VPt6Ga (P4/mmm) by r2SCAN -> V 3d projected DOS at the Fermi level (states/eV per V atom) 0.75, Pt 5d projected DOS at the Fermi level (states/eV per Pt atom) 0.66, Ga 4s projected DOS at the Fermi level (states/eV per Ga atom) 0.022, Ga 4p projected DOS at the Fermi level (states/eV per Ga atom) 0.11
tin disulfide (No. 227), substitutional Co on the Sn site by r2SCAN with HSE06 band edges (remark: further charges may be stable) -> ε(+2/0) − E_v 0.40 eV, E_c − ε(+2/0) 1.68 eV, ε(0/−1) − E_v 0.86 eV, E_c − ε(0/−1) 1.22 eV
CaFe2O4-type BaGd₂O₄ by r2SCAN -> site magnetic moment (max.) 6.85 Bohr magnetons, net magnetization 0.00 T, magnetic energy difference ΔE = E_other − E_FM (lowest-energy other order) -3 meV per magnetic atom
Y2RuSnC (P4/mmm) by r2SCAN -> computed E_g (with SOC) 0.00 eV
TaRuSb (F-43m), C on Sb's site, in the growth that favours it most by r2SCAN with HSE06 band edges -> formation energy (charge +3, Fermi level at VBM) 4.94 eV, formation energy (charge +2, Fermi level at VBM) 5.56 eV, formation energy (charge +1, Fermi level at VBM) 5.60 eV, formation energy (charge 0, Fermi level at VBM) 6.06 eV, formation energy (charge -1, Fermi level at VBM) 6.64 eV
AgPt (No. 227) by HSE06 -> volume 16.0 Å³ per atom
ZrOs2 (P63/mmc) by r2SCAN -> E_f -0.43 eV/atom
NaNd₂O₆Os (No. 14) by r2SCAN -> E_f -2.60 eV/atom
AgAuCs₂ (No. 38) by r2SCAN -> computed bandgap 0.00 eV
HfSi2 (P21/m) by PBEsol -> incompressibility 139 GPa
YRu2P2 (I4/mmm) by SG4 -> volume 15.2 Å³ per atom
rutile-type nickel fluoride by r2SCAN+U -> hole effective mass in the ab plane 3.0 mₑ, hole effective mass along [001] 1.8 mₑ